According to r2SCAN, Sr6Ir5O15 [R32] has a bulk/shear modulus ratio of 2.57, a speed of longitudinal sound waves of 4.47 km/s, a shear wave velocity of 2.26 km/s, a v_m of 2.54 km/s, a θ_Debye of 316 K and a glass limit of κ_lat of 0.87 W/(m·K). According to r2SCAN+rVV10 with HSE06 band edges, a cobalt atom occupying a copper lattice site in Cu2Al2Te3S [C2, no. 5] (growth conditions most conducive to defect formation) (remark: further charges may be stable) has a defect formation energy at the valence band maximum (q = +1) of 0.20 eV, a defect formation energy at the valence band maximum (q = 0) of 0.81 eV, a defect formation energy at the valence band maximum (q = -1) of 2.91 eV, a defect formation energy at the valence band maximum (q = -2) of 5.33 eV and a defect formation energy at the valence band maximum (q = -3) of 7.66 eV. According to r2SCAN+U+rVV10, Cs2WOCl5 [I4mm, no. 107] has a magnitude of the W spin magnetic moment with spin-orbit coupling of 0.32 Bohr magnetons. At the r2SCAN+rVV10 level, a freestanding sheet of stannous monofluorophosphate [P21/c, no. 14] (1-layer) shows a cleavage energy E_cl of 0.34 J m⁻².